r2SCAN gives LiO$_6$Os$_2$ (P4$_2$/mnm) a unit-cell volume of 191.2 Å³ and a number of formula units Z of 2.

r2SCAN gives Ca7Gd2O10 (R-3m) a unit-cell volume (hexagonal axes) of 834.5 Å³ and a number of formula units Z of 3.

r2SCAN predicts that trigonal Al4LiNO6Sr (P31c) has a unit-cell volume (26 atoms) of 303.4 Å³ and a volume per atom of 11.67 Å³.

r2SCAN+rVV10 predicts that AuSnAs (C2) has a unit-cell volume (12 atoms) of 292.9 Å³ and a volume per atom of 24.41 Å³.

r2SCAN gives Al$_4$AsInN$_4$ (R3m) a unit-cell volume (hexagonal axes) of 402.9 Å³ and a number of formula units Z of 3.

rev-vdW-DF2 gives chromium disulfide (CrS$_2$) (Fmm2) a unit-cell volume (12 atoms) of 194.5 Å³ and a volume per atom of 16.21 Å³.

MACE-MPA-0 (machine-learned potential) gives AlY (Cmcm) a unit-cell volume (Z = 4) of 194.8 Å³.

PBEsol gives weberite-type Gd$_3$NbO$_7$ (C222$_1$) a unit-cell volume of 595.6 Å³, a number of formula units Z of 4 and a volume per atom of 13.54 Å³.

r2SCAN predicts that FeGa$_5$Hf (P4/mmm) has a unit-cell volume of 110.0 Å³, a number of formula units Z of 1 and a volume per atom of 15.71 Å³.

PBE gives LaNaPd$_{10}$ (P6/mmm) a unit-cell volume of 224.9 Å³ and a number of formula units Z of 1.

r2SCAN predicts that Li4NiFe3O8 (Cm) has a unit-cell volume (32 atoms) of 343.7 Å³.

PBEsol gives Ta3Al (P63/mmc) a unit-cell volume of 137.3 Å³, a number of formula units Z of 2 and a volume per atom of 17.16 Å³.